## C<sub>10</sub>H<sub>7</sub>Cl<sub>2</sub>NO in P-1
r²SCAN+rVV10 results
elastic stiffness C11: 19.5 GPa
elastic stiffness C12: 5.8 GPa
elastic stiffness C13: 8.3 GPa
elastic stiffness C22: 32.7 GPa
elastic stiffness C23: 7.7 GPa
elastic stiffness C33: 27.7 GPa

## HfSc<sub>2</sub> in C2/m
r2SCAN results
elastic stiffness C11: 120 GPa
elastic stiffness C12: 38.0 GPa
elastic stiffness C13: 40.6 GPa
elastic stiffness C22: 141 GPa
elastic stiffness C23: 44.2 GPa
elastic stiffness C33: 136 GPa

## VMnCa<sub>2</sub>O<sub>6</sub> in P2<sub>1</sub>/m
r²SCAN+U results
elastic stiffness C46: 7.1 GPa

## Sc<sub>2</sub>Y<sub>3</sub>S<sub>7</sub> in C2/m
r2SCAN results
elastic stiffness C11: 137 GPa
elastic stiffness C12: 54.7 GPa
elastic stiffness C13: 61.5 GPa
elastic stiffness C22: 172 GPa
elastic stiffness C23: 49.6 GPa
elastic stiffness C33: 138 GPa